DFT results

Li4PaPu3S8 (R-3m, no. 166) by r2SCAN => average volume per atom 22 Å³ per atom